PBE+U gives EuSmAl₂ [Pbcm, No. 57] a unit cell volume (16 atoms) of 418.1 Å³ and a volume per atom of 26.13 Å³. PET-MAD-S 1.6 (machine-learned potential) gives HgPbSe₂ [P4/mmm, No. 123] a cell volume (Z = 1) of 107.2 Å³ and a volume per atom of 26.80 Å³. Stillinger-Weber (force field) gives Cd3SSeTe [Imm2] a volume of the conventional unit cell of 343.7 Å³ and a number of atoms in the cell of 12. PET-MAD-S 1.6 (machine-learned potential) gives CdZn₂Ga [P4/mmm, No. 123] a volume of the conventional unit cell (Z = 1) of 70.12 Å³ and a volume per atom of 17.53 Å³. r2SCAN predicts that YP₅ [P2₁/m, No. 11] has a unit cell volume (12 atoms) of 245.5 Å³. r2SCAN gives pyrite-type PtBi2 [Pa-3] a cell volume (12 atoms) of 310.1 Å³. vdW-DF2 gives Zn₃In₂S₆ [P3m1, No. 156] a volume of the conventional unit cell (11 atoms) of 264.1 Å³. r2SCAN+rVV10 gives 6H-PbI2 [P3m1] a unit-cell volume of 381.4 Å³ and a number of atoms in the cell of 9. r2SCAN predicts that Li₂ScYSe₄ [P2/m, No. 10] has a cell volume (8 atoms) of 175.4 Å³. PBEsol gives CdSnAsP [C2, No. 5] a volume of the unit cell (Z = 4) of 423.6 Å³. PBE predicts that Ru₂PtNi [P3m1, No. 156] has a unit cell volume of 54.71 Å³ and a number of atoms in the cell of 4. PET-OMat-S (machine-learned potential) gives Y₂Al₅BN₈ [P3m1, No. 156] a unit-cell volume of 189.4 Å³ and a number of formula units Z of 1. LDA predicts that Ti₃Ru [Pm3̄n, No. 223] has a unit cell volume (8 atoms) of 117.8 Å³. HSEsol predicts that AlCl₃ [C2/m, No. 12] has a unit cell volume of 382.1 Å³ and a number of atoms in the cell of 16. PET-OMAD-S (machine-learned potential) gives CaMg₃Si₂ [Pn3̄m, No. 224] a unit cell volume of 281.0 Å³ and a number of atoms in the cell of 12. r2SCAN gives Ti₄SnC₂S [P6̄m2, No. 187] a cell volume of 109.3 Å³ and a number of formula units Z of 1. PBEsol predicts that InAlGaSbAs₂ [C2, No. 5] has a conventional cell volume of 634.9 Å³, a number of atoms in the cell of 24 and a volume per atom of 26.45 Å³. PBEsol gives Ni₃CdP [Pm3̄m, No. 221] a unit cell volume of 70.44 Å³ and a number of atoms in the cell of 5. SG4 gives AcLaTl₂Se₃S [Pm, No. 6] a unit-cell volume (Z = 1) of 249.1 Å³. r2SCAN predicts that Ni₃Co₃Se₈ [R3̄m, No. 166] has a cell volume V (hexagonal axes, 42 atoms) of 716.1 Å³. r2SCAN+D3(BJ) gives C₃H₃ClN₂O₃ [P2₁/m, No. 11] a cell volume (24 atoms) of 269.5 Å³. PET-MAD-S 1.6 (machine-learned potential) predicts that MgHfZrAg [P4mm] has a volume of the unit cell of 83.46 Å³ and a number of formula units Z of 1. rVV10 predicts that ZrMoSe3Te [P3m1] has a unit cell volume (6 atoms) of 149.0 Å³. r2SCAN gives CaMn₂N₂ [P3̄m1, No. 164] a unit cell volume of 63.15 Å³ and a number of atoms in the cell of 5. MACE-MPA-0 (machine-learned potential) gives CsCl-type ScAg a unit cell volume of 40.89 Å³ and a number of atoms in the cell of 2. r2SCAN predicts that Fe₂GeSi [P4/mmm, No. 123] has a unit-cell volume (4 atoms) of 43.64 Å³. r2SCAN predicts that Ti₂Se₃ [P2₁/m, No. 11] has a unit cell volume (10 atoms) of 206.4 Å³ and a volume per atom of 20.64 Å³. r2SCAN gives PdTeS [Pca2₁, No. 29] a unit cell volume (12 atoms) of 297.7 Å³. r2SCAN+D4 gives LaBiO₂Te [I4mm, No. 107] a unit cell volume (Z = 2) of 210.8 Å³. LDA predicts that MgSiSb2 [R3m] has a unit-cell volume (hexagonal axes, 12 atoms) of 358.4 Å³. r2SCAN predicts that Ba₁₃Ir₂Cd₄ [Immm, No. 71] has a conventional cell volume of 1872 Å³ and a number of atoms in the cell of 38. r2SCAN+rVV10 gives AuSnAsTe [R3m, No. 160] a conventional cell volume (hexagonal axes) of 357.8 Å³ and a number of atoms in the cell of 12.